First-principles data

Mn3TeO8 (C2/m), N substituting for O (site 1 of 3), 4.17% N / r²SCAN+rVV10 (remark: not the ground state) / density of states within about 0.4 eV of the Fermi energy: 0.143 states/eV per atom / spin polarization around the Fermi energy: 95.36 % / total magnetization of the cell: 32 Bohr magnetons / maximum local spin moment: 3.354 Bohr magnetons
Li<sub>2</sub>Sc<sub>2</sub>PdPtAl<sub>2</sub> (P-4m2) / r2SCAN / N(E<sub>F</sub>) including spin-orbit coupling: 0.71 per eV per atom
a-Ta<sub>0.59</sub>Y<sub>0.35</sub>Ti<sub>0.06</sub>O<sub>2.12</sub> / r²SCAN+rVV10 (remark: a learned potential made the glass; this method failed its lab check; its conductivities tend to be low) / Allen-Feldman thermal conductivity at room temperature: 0.773 W/mK / coefficient of thermal diffusivity at room temperature: 0.328 mm²/s
Ga1 Mg1 O4 V1 (P4₁, no. 76) / r²SCAN+U shifted to the HSE06 gap / long-wavelength refractive index: 1.91 / optical dielectric constant: 3.64 / index of refraction at 589 nm: 1.96 / long-wavelength refractive-index anisotropy: 0.049 / birefringence at 589 nm: 0.066 / Abbe number V<sub>d</sub>: 21